DFT results

cubic Ca3 In2 O12 Si3 (space group Ia-3d), calcium-on-indium antisite defect (Ca(In)), in the growth that favours it most by r2SCAN with HSE06 band edges => defect formation energy of the +1 charge state for E_F at the valence band edge 1.43 eV, defect formation energy of the 0 charge state for E_F at the valence band edge 1.79 eV, defect formation energy of the -1 charge state for E_F at the valence band edge 3.26 eV
SrRh(PO4)2 (space group C2/m) by r2SCAN shifted to the HSE06 gap => principal refractive index at 589 nm (axis inclined 3° to c) 1.97, n_b(589 nm) 2.19, RI at 589 nm (almost normal to the bc plane) 3.12